First-principles data

At the r²SCAN+rVV10 level, Cs2CaInSb2 (space group Ibam, orthorhombic) shows a unscreened plasma energy of free electrons of 1.87 eV, a least unscreened plasma energy over polarisations of 0.43 eV, a lowest plasmon of 0.76 eV, an interband onset of 0.88 eV, a width of clear window above plasmon of 0.12 eV and a sunlight absorbed by an opaque piece of 68 %.
According to r²SCAN with HSE06 band edges, Ge(i) in TiGeO4 (space group Cmmm, orthorhombic) (remark: further charges may be stable) has a zero phonon line (hole capture at charge +3) of 2.39 eV, a relaxation energy (hole capture at charge +3) of 0.63 eV, a mean phonon energy (hole capture at charge +3) of 81 meV, a lower bound on the Huang Rhys factor (hole capture at charge +3) of 7.8, a classical barrier to nonradiative capture (hole capture at charge +3) of 1.23 eV and an emission peak if radiative (hole capture at charge +3) of 1.76 eV.
According to r2SCAN, ZnGaNO (space group Pca21, orthorhombic) (+1.5% uniaxial strain along [100]) has a lattice constant a of 5.657 Å, a lattice constant b of 6.387 Å, a lattice constant c of 5.200 Å, a density of 5.837 g/cm³, a mean distance to the nearest neighbour of 1.940 Å and a shortest distance from Ga to its first shell of neighbours of 1.923 Å.
According to r²SCAN+rVV10, Rb2NpI4Br2 (space group C2/m, monoclinic) has a magnetisation of 0.095 T.
According to r²SCAN+rVV10, Ag5SbTe6 (space group C2/m) has a states at the Fermi level of 0.50 per eV per atom.
At the r2SCAN level, MnRh6Zn5 (space group Cmmm, orthorhombic) shows a field gradient Vzz (Mn) of -0.15 ×10²¹ V/m², a field gradient's asymmetry (Mn) of 0.77, a quadrupole coupling size (Mn) of 1.20 MHz and a highest NQR line (Mn) of 0.330 MHz.
At the r2SCAN level, Mg3PtO2(BO3)2 (space group C2/m, monoclinic) (at 300 K) shows a median speed (heat carriers along the worst direction) of 2.8 km/s and a median lifetime (heat carriers along the worst direction) of 31 ps.
According to r2SCAN, Pd3Se8 (space group R-3, rhombohedral) has an elastic constant (C15) of 0.6 GPa.
At the r2SCAN level, Tm2Co3Ga9 (space group Cmcm, orthorhombic) shows a mean Bader basin volume (Tm) of 14.9 Å³, a mean Bader basin volume (Co) of 14.1 Å³ and a mean Bader basin volume (Ga) of 15.5 Å³.
According to r2SCAN, SrPt2O6 (space group P-31m, trigonal) (at 300 K) (remark: metallic, and in good metals electrons carry most of the heat; the lattice part leaves out scattering by electrons, so may be too high) has a lattice thermal conductivity (a) of 9.4 W/(m K), a lattice thermal conductivity (b) of 9.4 W/(m K) and a lattice thermal conductivity (c) of 3.1 W/(m K).
According to MACE-MPA-0+D3(BJ) (machine-learned potential), Ga2TeS (space group P63mc) (+0.8% biaxial strain in the (0001) plane) has a volume of 26.2 Å³/atom.
At the r²SCAN with HSE06 band edges level, I(Se) in pyrite-type MgSe2 (space group Pa-3, cubic) shows a unpaired electrons (charge +1) of 0.00, a unpaired electrons (charge 0) of 1 and a unpaired electrons (charge -1) of 0.00.